{"formula": "Ti2Nb4C3", "sg": "P-3m1", "xc": "PET-OMAD-S (machine-learned potential)", "volume of the unit cell [Å³]": 121.4, "number of formula units Z": 1, "volume per atom [Å³]": 13.49}
{"formula": "W₂TiMoTe₈", "sg": "#156", "xc": "r2SCAN+rVV10", "unit-cell volume (Z = 1) [Å³]": 315.9}
{"formula": "beryllium carbonate", "sg": "#40", "xc": "r²SCAN", "conventional cell volume [Å³]": 206.6, "number of formula units Z": 4}
{"formula": "CdZn3S3Se", "sg": "R3m", "xc": "r²SCAN", "conventional cell volume (hexagonal axes) [Å³]": 428.8, "number of atoms in the cell": 24}
{"formula": "VMo", "sg": "#65", "xc": "DFT-LDA", "unit cell volume [Å³]": 55.08, "number of atoms in the cell": 4, "volume per atom [Å³]": 13.77}
{"formula": "PdCoNiAuIn₆", "sg": "#6", "xc": "GGA-PBEsol", "volume of the conventional unit cell (10 atoms) [Å³]": 189.4}
{"formula": "Cd₂HgZnS₄", "sg": "#6", "xc": "Stillinger-Weber (force field)", "unit cell volume [Å³]": 188.7, "number of formula units Z": 1}
{"formula": "Sc₃HfN₃", "sg": "#217", "xc": "r²SCAN", "unit cell volume (56 atoms) [Å³]": 738.6}